DFT results

formula & symmetry & case & theory & remark & result \\
\hline
Nb$_2$CoGe (niobium cobalt germanide) & P2$_1$/m & - & r2SCAN & - & bulk modulus 176 GPa \\
Fr$_5$RbF$_6$ (francium rubidium fluoride) & C2/m & - & r²SCAN+SOC & - & valence-band spin-splitting energy 0.00 meV; α (VB spin splitting) 0.00 eV Å; spin splitting of the conduction band 0.00 meV; k-linear conduction-band spin-splitting coefficient 0.00 eV Å \\
intermetallic Mg$_2$Zn$_2$Ga$_3$ & C2/m & - & r2SCAN & - & elastic tensor component C$_{46}$ -6.4 GPa \\
CoFe$_4$B$_2$P & I4/mcm & - & r2SCAN & - & modulus of rigidity (G) 99 GPa; modulus of elasticity 254 GPa \\
HgCu$_2$SiSe$_3$S & Cm & - & r2SCAN & - & m$_h$ at 9° to the (100) plane normal 0.43 m_e; hole effective mass along b 0.84 m_e; hole effective mass m$_h$* at 9° from [001] 1.9 m_e \\
ZnY$_6$Se$_2$S$_3$ & C2/m & - & r2SCAN & metallic, and in good metals electrons carry most of the heat & ratio of bulk modulus to shear modulus 1.60; longitudinal speed of sound 5.33 km s⁻¹; v$_t$ 3.12 km s⁻¹; Debye-averaged speed of sound 3.46 km s⁻¹; T$_D$ 363 K; minimum lattice contribution to the thermal conductivity 0.80 W/m·K \\
Cd2SnSiP4 & I-4 & holes & HSE06+SOC & - & maximum PF/τ at room temperature 18 ×10¹⁰ W/(m K² s); maximum PF/τ at 600 K 51 ×10¹⁰ W/(m K² s); maximum PF/τ at 900 K 76 ×10¹⁰ W/(m K² s) \\
intermetallic CoNiCu & P4/nmm & - & r2SCAN & - & D(E$_F$) 0.65 per eV per atom \\